Simulation summary

Crystal  Space group  Method  Energy above the convex hull [meV/atom]  E_coh per atom [eV/atom]  D_calc [g/cm³]  Energy of formation including the spin-orbit interaction [eV/atom]
monoclinic RbZnIBr2  P21/m  r²SCAN+rVV10  43  2.68  3.97  -1.290